cadmium zinc oxide (Cd5ZnO6) in C2/m, #12 | r2SCAN + SOC (remark: The undoped crystal's own electrons and holes change the coefficient by 10 μV/K or more up to 10¹⁹ per cm³ at 300 K, up to 10²⁰ at 600 K and up to 10²⁰ at 900 K, and the second set's often at heavier doping and lower temperature too. Those values, of which some even have their sign reversed, hang on the gap, and on giving electrons and holes the same relaxation time. r2SCAN usually makes a gap too narrow. HSE06 gives these bands a gap of 1.02 eV) | intrinsic conductivity normalised by the relaxation time τ at 300 K 0.096 ×10¹⁸ per Ω m s | intrinsic conductivity normalised by the relaxation time τ at 600 K 1.5 ×10¹⁸ per Ω m s | intrinsic conductivity normalised by the relaxation time τ at 900 K 4.3 ×10¹⁸ per Ω m s
Pt2CuAl in P4mm | EAM (force field) | lowest zone-centre optic mode frequency (negative when imaginary) 99.70 1/cm
SeS in C2, #5 | r2SCAN+rVV10 shifted to the HSE06 gap | calculated onset energy in excess of the band gap Eg 0.08 eV | photon energy at which the direct absorption coefficient reaches 10 μm⁻¹ 2.63 eV | α_dir(589 nm) 0.00 per μm | ideal solar cell efficiency for a 0.5 μm thick absorber with direct absorption only 12.3 %
monoclinic ZrO2 in P21/c, Al on Zr's site next to Ge on Zr's site | PBE0 | (0/1−) defect level above the top of the valence band 1.42 eV | (1−/3−) defect level above the top of the valence band 4.22 eV
Ac(OH)Br2 in P21/m | r2SCAN+rVV10 | energy above the convex hull 35 meV per atom | cohesive energy per atom 4.69 eV per atom | D_calc 6.04 g/cm³ | formation energy per atom including spin-orbit coupling -2.285 eV per atom
strontium indium arsenide (SrIn2As2) in P21/m, #11 | r2SCAN+rVV10 | energy above the convex hull 41 meV per atom | cohesive energy per atom 3.43 eV per atom | D_calc 5.61 g/cm³
CN in Pnnm, #58, at 600 K | r2SCAN meta-GGA | phonon thermal conductivity along the a axis 120 W/m·K | b-direction phonon thermal conductivity kph 99 W/m·K | κL,c 270 W/m·K
ordered Mg0.5Zn0.5O in Pna21, #33, mobile holes (h⁺) | r2SCAN + SOC | S (600 K, doping 1e+18 cm⁻³) 826 μV K⁻¹ | S (600 K, doping 1e+19 cm⁻³) 627 μV K⁻¹ | S (600 K, doping 1e+20 cm⁻³) 429 μV K⁻¹ | S (600 K, doping 1e+21 cm⁻³) 235 μV K⁻¹
baddeleyite-type HfO2, Ca on the Hf site next to H in an interstitial position (Ca_Hf–H_i) | PBE0 | association energy ((Ca_Hf-H_i)^1- from Ca_Hf^2- + H_i^1+, positive means attraction) 0.88 eV | association energy ((Ca_Hf-H_i)^3- from Ca_Hf^2- + H_i^1-, positive means attraction) -0.19 eV
CuMgCoO4 in Imma, at 300 K | r2SCAN+U | 50% quantile of the κL-weighted phonon frequency distribution 87 1/cm | 90% quantile of the κL-weighted phonon frequency distribution 209 1/cm
calcium iron cobalt boride (CaFeCoB2) in I-4m2, #119 | r2SCAN meta-GGA (remark: metallic, and in good metals electrons carry most of the heat) | Pugh's ductility index (B/G) 1.54 | longitudinal sound velocity vL 6.47 km s⁻¹ | sound velocity vT (shear mode) 3.82 km s⁻¹ | mean sound velocity vm 4.23 km s⁻¹ | Debye temperature (ΘD) 540 K | minimum lattice thermal conductivity κ_min 1.4 W/m·K
Yb-Pt-Pb compound YbPtPb2 in P4/mmm, #123 | SCAN | density of states within about 0.4 eV of the Fermi energy 0.415 states/eV per atom
iridium fluoride (IrF3) in R-3c, #167, S on the F site (S_F) | r2SCAN with HSE06 band edges | zero-phonon energy for hole capture at a centre of charge -1 2.53 eV | reorganization energy for hole capture by the q = -1 defect 0.18 eV | average phonon energy for hole capture in charge state -1 45 meV | lower-bound estimate of the Huang–Rhys parameter S for hole trapping in charge state -1 3.9 | classical activation barrier to radiationless hole capture at a centre of charge -1 7.91 eV | free-to-bound emission peak (radiative hole capture, initial q = -1) 2.36 eV
calcium aluminum phosphide (Ca3Al2P4) in C2/c, #15, P vacancy (V_P), site 8f at 0.16 0.09 0.94 | r2SCAN with HSE06 band edges | zero-phonon energy for hole capture at a centre of charge 0 1.40 eV | reorganization energy for hole capture by the q = 0 defect 0.40 eV | average phonon energy for hole capture in charge state 0 32 meV | lower-bound estimate of the Huang–Rhys parameter S for hole trapping in charge state 0 12.6 | classical activation barrier to radiationless hole capture at a centre of charge 0 0.62 eV | free-to-bound emission peak (radiative hole capture, initial q = 0) 1.00 eV
In-Sn-Bi compound In2Sn5Bi2 in C2/m, #12 | r2SCAN+rVV10 | density of electronic states at εF 0.46 per eV per atom
Pb3GeSe4 in R3m, #160 | r2SCAN+rVV10 shifted to the HSE06 gap | calculated onset energy in excess of the band gap Eg 0.50 eV | photon energy at which the direct absorption coefficient reaches 10 μm⁻¹ 1.72 eV | α_dir(589 nm) 20 per μm | ideal solar cell efficiency for a 0.5 μm thick absorber with direct absorption only 17.2 %